{"formula": "single-layer MoSi2N4 supported on PtTe2", "xc": "r2SCAN+rVV10", "unrelaxed work of adhesion [J/m^2]": 0.274, "interlayer distance [Å]": 3.538, "work function Φ of the contact [eV]": 4.419, "vacuum level change (sheet-covered minus bare surface) [eV]": -0.177}